DFT results

Crystal	Symmetry	Functional	Result
InSbSeTe2	R3m	PET-OMAD-S+D3(BJ) (machine-learned potential)	volume of the conventional unit cell (hexagonal axes) 407.0 Å³; number of atoms in the cell 15
InGa2AlP4	Amm2	r²SCAN	volume of the conventional unit cell 345.2 Å³; number of formula units Z 2
Ag8In3	No. 12	r2SCAN+D3(BJ)-ATM	volume of the conventional unit cell 400.7 Å³; number of formula units Z 2; volume per atom 18.21 Å³
C36H30Te6	P-1	HSE06+D3	volume of the conventional unit cell (72 atoms) 905.1 Å³; volume per atom 12.57 Å³
La3TlH	No. 221	r²SCAN	volume of the conventional unit cell 135.3 Å³; number of formula units Z 1
C	Fd-3m	GGA-PBE	volume of the conventional unit cell 45.63 Å³; number of atoms in the cell 8
TiIn7	No. 225	r2SCAN+D3(BJ)-ATM	volume of the conventional unit cell 740.6 Å³; number of formula units Z 4
YHf2N3	No. 139	LAK	volume of the conventional unit cell (Z = 2) 152.1 Å³; volume per atom 12.68 Å³
Yb5Co4Si14	No. 14	r²SCAN	volume of the conventional unit cell (46 atoms) 732.3 Å³
Zr3SiO8	No. 166	SevenNet-0 (machine-learned potential)	volume of the conventional unit cell (hexagonal axes, Z = 3) 381.3 Å³
Be8CoIrAl2	No. 115	HSE	volume of the conventional unit cell (24 atoms) 216.4 Å³
MAX-phase V2CGe	-	r²SCAN	volume of the conventional unit cell (Z = 2) 93.88 Å³